Simulation summary

We ran r2SCAN+U on a (100)-oriented surface of magnesium ferrite (MgFe2O4) (space group #63) (outermost layer MgFe2O4, subsurface MgFe2O4) and found that its energy of the lowest unoccupied surface state below the CBM is 0.17 eV and its direction-averaged surface stress (tensile positive) is 0.1 N/m.
When the (100) surface of Be2Sn2As3P (space group C2) (ending in half a plane of As over BeSn) is calculated with r2SCAN, the energy of the lowest unoccupied surface state below the CBM is 0.54 eV and the direction-averaged surface stress (tensile positive) is 1.0 N/m.